Calculated properties

## Cr-Ir compound Cr5Ir (Cmmm, No. 65)
r²SCAN results
ρλ along the worst axis: 20.1 ×10⁻¹⁶ Ω m²
degree of transport spin polarisation: 61 %

## lithium americium titanium oxide LiAmTiO4 (P4/nmm, No. 129)
HSE06 results
calculated energy band gap: 1.89 eV

## indium nitride InN (F-43m, No. 216)
r²SCAN results
enthalpy of formation: -0.09 eV/atom
experiment: InN (P63mc): formation enthalpy -4.8 kcal/mol (298 K)

## sodium uranium oxide Na2UO4 (C2/m, No. 12)
r2SCAN+rVV10 results
shear modulus: 21.4 GPa
elastic modulus: 58.5 GPa

## indium bromide InBr3 (R-3, No. 148), S-for-Br substitution
r2SCAN+rVV10 with HSE06 band edges results
E_ZPL (electron capture, initial charge 0): 1.94 eV
E_rel (e⁻ capture at q = 0): 0.64 eV
avg. phonon energy (e⁻ capture at q = 0): 23 meV
Huang–Rhys factor (lower bound) for electron capture in the 0 charge state: 28.0
classical electron capture barrier for charge state 0: 0.66 eV
peak photon energy emitted if electron capture by the 0 charge state is radiative: 1.30 eV

## 2D heterostructure WSeS/Sb2Te3
r2SCAN+rVV10 with HSE06 band edges results
remark: this method failed a lab check: barrier for holes
valence-band edge of the bottom layer above that of the top layer: 0.701 eV

## CaCu4In (F-43m)
r²SCAN results
bare Drude plasma energy: 5.07 eV
lowest plasmon excitation energy: 9.76 eV
−ε′/ε″ (633 nm): 0.27
percentage of solar radiation absorbed by an opaque slab: 39 %
visible light transmission (VLT) through a 10 nm film: 18 %
average interband ε₂ between 800 and 2500 nm: 14

## RbOH (Cmc21, No. 36), p-type carriers
r2SCAN with spin–orbit coupling results
max. power factor/τ (T = 300 K): 9.6 ×10¹⁰ W/(m K² s)
max. power factor/τ (T = 600 K): 24 ×10¹⁰ W/(m K² s)
max. power factor/τ (T = 900 K): 30 ×10¹⁰ W/(m K² s)

## Cs4Sb2O5 (Cm, No. 8), neutral Cs vacancy (site 4 of 4), pure-element reservoirs, 44-atom supercell
r²SCAN results
ΔE_f: 3.71 eV

## Mg-Y-Cu compound Mg4YCu2 (R-3m, No. 166), neutral C interstitial, pure-element reservoirs, 28-atom supercell
LDA results
remark: doubtful: it includes the strain energy of another functional's geometry
ΔE_f: 1.16 eV

## magnesium cadmium zinc oxide Mg2CdZnO4 (I-42m, No. 121), conduction-band electrons
HSE06 with spin–orbit coupling results
thermoelectric power at 300 K and a carrier density of 1e+18 cm⁻³: -340 uV/K
thermoelectric power at 300 K and a carrier density of 1e+19 cm⁻³: -157 uV/K
thermoelectric power at 300 K and a carrier density of 1e+20 cm⁻³: -44 uV/K

## Al3BS2 (P63/mmc, No. 194)
HSE06 results
calculated E_g^dir: 2.09 eV
crystal density: 2.20 g/cm³
decomposition energy (negative if stable): -7 meV atom⁻¹